Compound  Symmetry  Case  experiment  Functional  Remark  Result
Ag<sub>3</sub>AuZn<sub>4</sub> intermetallic  I4/mmm  -  -  DFT-r2SCAN  -  bulk elastic modulus 112 GPa
ZnAu<sub>2</sub>Sn intermetallic  Fm-3m  -  -  PET-OMat-S (machine-learned potential)  without LO-TO splitting  top zone-centre optical mode 89 1/cm
LaPd<sub>5</sub>Al<sub>2</sub> intermetallic  I4/mmm  -  -  DFT-r2SCAN  -  V/N 16.5 Å3/atom
sodium hydride  Pm-3m  -  -  r2SCAN shifted to the HSE06 gap  -  589 nm absorption coefficient due to k-conserving transitions 0.00 per μm; photovoltaic efficiency limit of a 0.5 μm film from direct optical transitions 0.0 %
RbKAg2Te2  P-3m1  -  -  DFT-PBEsol  -  Debye temperature from elastic constants 182.6 K
Ni<sub>8</sub>SbP<sub>2</sub>  C2/m  -  -  DFT-r2SCAN  -  plasma frequency 3.64 eV; v<sub>F</sub>,rms 3.65 ×10⁵ m/s; figure of merit ρ<sub>0λ</sub> 14.1 ×10⁻¹⁶ Ω m²; smallest principal plasma frequency 2.81 eV; largest principal plasma frequency 4.15 eV; resistivity scaling figure of merit ρλ for the best axis 11.1 ×10⁻¹⁶ Ω m²
Ba<sub>4</sub>SeS<sub>3</sub>  Cmmm  -  -  r2SCAN+rVV10  -  F<sub>vib</sub>(50 K) 22 meV per atom; F<sub>vib</sub>(100 K) 16 meV per atom; F<sub>vib</sub>(200 K) -9 meV per atom; F<sub>vib</sub>(298 K) -46 meV per atom; F<sub>vib</sub>(600 K) -203 meV per atom; F<sub>vib</sub>(1000 K) -470 meV per atom
calcium titanium oxide  Imma  -  -  r2SCAN shifted to the HSE06 gap  -  energy at which direct absorption first reaches 1 per micrometre 4.03 eV; computed blueshift of the absorption onset from the bandgap 0.28 eV; energy at which direct absorption first reaches 10 per micrometre 4.23 eV; 589 nm absorption coefficient due to k-conserving transitions 0.00 per μm; photovoltaic efficiency limit of a 0.5 μm film from direct optical transitions 0.0 %
lead iron fluoride PbFe<sub>2</sub>F<sub>8</sub>  I-42m  -  -  r2SCAN+U  -  magnetic moment 0.00 μ_B/atom
cadmium indium nitride Cd<sub>2</sub>InN  R-3m  -  -  DFT-PBEsol  -  density of states within about 0.2 eV of the Fermi energy 0.405 states/eV per atom; Fermi velocity averaged over the Fermi surface 5.174 10⁵ m/s; modulus of rigidity (Hill average) 26.58 GPa; Hill Young's modulus E<sub>H</sub> 70.26 GPa; C11 101.8 GPa; C12 47.45 GPa
carbon  R-3m  (0001) facet, terminated by C over C  C (graphite, P63/mmc): surface energy 0.11 J/m² ((0001) face, basal plane, approximate)  r2SCAN+rVV10  -  γ<sub>surf</sub> 0.20 J/m^2
TiFe  Pm-3m  -  -  rVV10  -  magnetic moment 0.00 μ_B/atom